{"compound": "Ga2AlAsSe3", "space_group": "Cm", "method": "r²SCAN", "remark": "signs depend on the cell's orientation", "second-harmonic generation coefficient d32 [pm/V]": -31.7, "second-harmonic generation coefficient d11 [pm/V]": 26.1, "second-harmonic generation coefficient d13 [pm/V]": -24.4, "second-harmonic generation coefficient d33 [pm/V]": 16.0, "second-harmonic generation coefficient d31 [pm/V]": 12.4, "second-harmonic generation coefficient d12 [pm/V]": -8.83}
{"compound": "CdZnSeS", "space_group": "P3m1", "method": "r²SCAN", "remark": "signs depend on the cell's orientation", "second-harmonic generation coefficient d33 [pm/V]": -20.4, "second-harmonic generation coefficient d31 [pm/V]": 9.26, "second-harmonic generation coefficient d22 [pm/V]": -5.15}
{"compound": "Mg2Ti3O8", "space_group": "P63mc", "method": "r²SCAN", "remark": "signs depend on the cell's orientation", "second-harmonic generation coefficient d31 [pm/V]": -2.17, "second-harmonic generation coefficient d33 [pm/V]": 0.65}
{"compound": "K₃O₁₀S₂V", "space_group": "P2₁", "method": "r²SCAN", "remark": "signs depend on the cell's orientation", "second-harmonic generation coefficient d22 [pm/V]": 2.44, "second-harmonic generation coefficient d16 [pm/V]": 0.50, "second-harmonic generation coefficient d14 [pm/V]": 0.41, "second-harmonic generation coefficient d23 [pm/V]": -0.06}
{"compound": "In₂SSe₂", "space_group": "I4₁md", "method": "r²SCAN", "remark": "signs depend on the cell's orientation", "second-harmonic generation coefficient d33 [pm/V]": 10.6, "second-harmonic generation coefficient d31 [pm/V]": -4.63}
{"compound": "Sr2ZnSi2O7", "space_group": "P-421m", "method": "r²SCAN", "remark": "signs depend on the cell's orientation", "second-harmonic generation coefficient d14 [pm/V]": -0.15}
{"compound": "CdMg₃Se₄", "space_group": "P-43m", "method": "r²SCAN", "remark": "signs depend on the cell's orientation", "second-harmonic generation coefficient d14 [pm/V]": 7.18}
{"compound": "MgZnTe2", "space_group": "I-42d", "method": "r²SCAN", "remark": "signs depend on the cell's orientation", "second-harmonic generation coefficient d14 [pm/V]": 25.5}
{"compound": "Mg₂O₃Zn", "space_group": "Cmc2₁", "method": "r²SCAN", "remark": "signs depend on the cell's orientation", "second-harmonic generation coefficient d33 [pm/V]": -4.13, "second-harmonic generation coefficient d31 [pm/V]": 1.18, "second-harmonic generation coefficient d32 [pm/V]": 1.07}
{"compound": "Ag₃O₄P", "space_group": "R3c", "method": "r²SCAN", "remark": "signs depend on the cell's orientation", "second-harmonic generation coefficient d33 [pm/V]": 4.05, "second-harmonic generation coefficient d31 [pm/V]": 0.47, "second-harmonic generation coefficient d22 [pm/V]": -0.23}
{"compound": "Ga2TeS2", "space_group": "I41md", "method": "r²SCAN", "remark": "signs depend on the cell's orientation", "second-harmonic generation coefficient d33 [pm/V]": 11.1, "second-harmonic generation coefficient d31 [pm/V]": -5.39}
{"compound": "GaPSZn", "space_group": "R3m", "method": "r²SCAN", "remark": "signs depend on the cell's orientation", "second-harmonic generation coefficient d33 [pm/V]": 28.2, "second-harmonic generation coefficient d22 [pm/V]": -18.4, "second-harmonic generation coefficient d31 [pm/V]": -12.5}
{"compound": "B₂Ba₃O₁₂Ti₃", "space_group": "P-62m", "method": "r²SCAN", "remark": "signs depend on the cell's orientation", "second-harmonic generation coefficient d11 [pm/V]": -2.12}
{"compound": "InSTeY", "space_group": "R3m", "method": "r²SCAN", "remark": "signs depend on the cell's orientation", "second-harmonic generation coefficient d33 [pm/V]": 39.9, "second-harmonic generation coefficient d22 [pm/V]": 24.9, "second-harmonic generation coefficient d31 [pm/V]": -12.4}
{"compound": "Al₃As₄In", "space_group": "P-43m", "method": "r²SCAN", "remark": "signs depend on the cell's orientation", "second-harmonic generation coefficient d14 [pm/V]": 40.0}
{"compound": "C₃Na₃O₉Y", "space_group": "Ama2", "method": "r²SCAN", "remark": "signs depend on the cell's orientation", "second-harmonic generation coefficient d33 [pm/V]": 1.26, "second-harmonic generation coefficient d31 [pm/V]": -0.98, "second-harmonic generation coefficient d32 [pm/V]": -0.26}
{"compound": "BiO₃Zn", "space_group": "R3", "method": "r²SCAN", "remark": "signs depend on the cell's orientation", "second-harmonic generation coefficient d31 [pm/V]": -24.1, "second-harmonic generation coefficient d22 [pm/V]": 14.4, "second-harmonic generation coefficient d11 [pm/V]": 13.2, "second-harmonic generation coefficient d33 [pm/V]": -8.66}
{"compound": "AgCu₂PS₄", "space_group": "I-42m", "method": "r²SCAN", "remark": "signs depend on the cell's orientation", "second-harmonic generation coefficient d14 [pm/V]": -25.5}
{"compound": "Al₂CaN₄Si", "space_group": "Pmn2₁", "method": "r²SCAN", "remark": "signs depend on the cell's orientation", "second-harmonic generation coefficient d31 [pm/V]": 2.01, "second-harmonic generation coefficient d33 [pm/V]": -0.57, "second-harmonic generation coefficient d32 [pm/V]": 0.44}
{"compound": "AsCaPSrZn", "space_group": "Cmc2₁", "method": "r²SCAN", "remark": "signs depend on the cell's orientation", "second-harmonic generation coefficient d33 [pm/V]": 12.4, "second-harmonic generation coefficient d32 [pm/V]": 4.83, "second-harmonic generation coefficient d31 [pm/V]": -0.53}
{"compound": "AlPO4", "space_group": "P21", "method": "r²SCAN", "remark": "signs depend on the cell's orientation", "second-harmonic generation coefficient d14 [pm/V]": 0.15, "second-harmonic generation coefficient d22 [pm/V]": 0.14, "second-harmonic generation coefficient d16 [pm/V]": -0.10, "second-harmonic generation coefficient d23 [pm/V]": -0.09}
{"compound": "O₉P₃Pr", "space_group": "C222₁", "method": "r²SCAN", "remark": "signs depend on the cell's orientation", "second-harmonic generation coefficient d14 [pm/V]": 0.40}
{"compound": "GaInSe₂Te₂Zn", "space_group": "P1", "method": "r²SCAN", "remark": "signs depend on the cell's orientation", "second-harmonic generation coefficient d33 [pm/V]": -3.13, "second-harmonic generation coefficient d31 [pm/V]": -3.00, "second-harmonic generation coefficient d13 [pm/V]": -1.14, "second-harmonic generation coefficient d32 [pm/V]": 0.72}
{"compound": "F₁₃Sb₄Tl", "space_group": "I-4", "method": "r²SCAN", "remark": "signs depend on the cell's orientation", "second-harmonic generation coefficient d31 [pm/V]": 0.19, "second-harmonic generation coefficient d14 [pm/V]": 0.10}
{"compound": "SSe₇Zn₈", "space_group": "F-43m", "method": "r²SCAN", "remark": "signs depend on the cell's orientation", "second-harmonic generation coefficient d14 [pm/V]": -20.9}